DFT-r2SCAN run on anti-Ruddlesden-Popper Na4OI2 finished: unit cell volume = 341.2 Å³, number of atoms in the cell = 14
DFT-r2SCAN run on Th2SiN2 (I4/mmm) finished: unit cell volume = 210.6 Å³, number of atoms in the cell = 10
DFT-r2SCAN run on tetragonal RuZr4 (I4/m) finished: unit cell volume (Z = 2) = 207.3 Å³
DFT-r2SCAN run on monoclinic Nb2MgSe4 (C2/m) finished: unit cell volume = 292.0 Å³, number of formula units Z = 2
DFT-r2SCAN run on hexagonal Mn4Zr2P3 (P-62m) finished: unit cell volume = 501.1 Å³, number of atoms in the cell = 36
DFT (LDA) run on ZrBr4 (P2/c) finished: unit cell volume = 291.0 Å³, number of formula units Z = 2, volume per atom = 29.10 Å³
DFT-PBEsol run on CaC2 (I4/mmm) finished: unit cell volume (Z = 2) = 92.46 Å³, volume per atom = 15.41 Å³
rVV10 run on hexagonal HfMoS4 (P-6m2) finished: unit cell volume = 122.7 Å³, number of formula units Z = 1